{"formula": "LaPuZn2Sb2O2", "sg": "P4mm", "xc": "DFT (r2SCAN)", "E_coh [eV per atom]": 4.41, "crystallographic density D_x [g/cm3]": 7.81, "formation energy E_f calculated with spin–orbit coupling (SOC) [eV per atom]": -1.802}
{"formula": "rhombohedral graphite (C)", "xc": "BEEF-vdW", "remark": "doubtful: it relaxed to a cell whose proportions differ from the given one's by over 8%", "lowest optical phonon frequency at Γ (imaginary shown as negative) [1/cm]": 859.8}